Simulation summary

compound; symmetry; system; functional; result
MnNdOSb; P4/nmm; evaluated at temperature T = 600 K; r2SCAN; "κ-weighted median phonon group velocity for transport along the least conductive direction 1.6 km/s; median phonon scattering time for heat-carrying modes in the direction of poorest heat conduction 19 ps"
AlSiTe3; P-31m; at 300 K; r2SCAN+rVV10; "κ-weighted median phonon group velocity for transport along the most conductive direction 1.7 km/s; median phonon scattering time for heat-carrying modes in the direction of best heat conduction 18 ps"
AsKMn; P4/nmm; evaluated at temperature T = 300 K; r2SCAN+rVV10; "κ-weighted median phonon group velocity for transport along the most conductive direction 1.7 km/s; median phonon scattering time for heat-carrying modes in the direction of best heat conduction 9.9 ps"
BaNiO7P2; P-1; evaluated at temperature T = 600 K; r2SCAN+U; "κ-weighted median phonon group velocity for transport along the least conductive direction 1.6 km/s; median phonon scattering time for heat-carrying modes in the direction of poorest heat conduction 4.3 ps"
forsterite (Mg2O4Si); Pnma; evaluated at temperature T = 300 K; r2SCAN; "κ-weighted median phonon group velocity for transport along the least conductive direction 3.6 km/s; median phonon scattering time for heat-carrying modes in the direction of poorest heat conduction 7.7 ps"
K2SiP2; Ibam; at 600 K; r2SCAN+rVV10; "κ-weighted median phonon group velocity for transport along the least conductive direction 1.6 km/s; median phonon scattering time for heat-carrying modes in the direction of poorest heat conduction 2.1 ps"
CsCd4P3; P4/mmm; at 300 K; r2SCAN+rVV10; "κ-weighted median phonon group velocity for transport along the most conductive direction 1.2 km/s; median phonon scattering time for heat-carrying modes in the direction of best heat conduction 7.4 ps"
Cs2P2Se6; Immm; evaluated at temperature T = 300 K; r2SCAN+rVV10; "κ-weighted median phonon group velocity for transport along the most conductive direction 1.6 km/s; median phonon scattering time for heat-carrying modes in the direction of best heat conduction 4.0 ps"
AlBa2S5Y; Cmc21; evaluated at temperature T = 300 K; r2SCAN+rVV10; "κ-weighted median phonon group velocity for transport along the least conductive direction 1.9 km/s; median phonon scattering time for heat-carrying modes in the direction of poorest heat conduction 27 ps"
β-As2O6Zn3; -; evaluated at temperature T = 300 K; r2SCAN; "κ-weighted median phonon group velocity for transport along the most conductive direction 1.6 km/s; median phonon scattering time for heat-carrying modes in the direction of best heat conduction 9.3 ps"